[DFT-r2SCAN] Pb3BiNiNb3O13 (Pc), temperature: 300: Γ_4ph/Γ_total of heat-carrying phonons at room temperature (r2SCAN, BTE) = 21.6 %, phonon mean free path at 50% cumulative lattice thermal conductivity at room temperature (BTE, r2SCAN) = 1.2 nm
[r2SCAN+rVV10] CsDyBi2Se5 (Pnma), temperature: 300: Γ_4ph/Γ_total of heat-carrying phonons at room temperature (r2SCAN, BTE) = 9.0 %, phonon mean free path at 50% cumulative lattice thermal conductivity at room temperature (BTE, r2SCAN) = 15.1 nm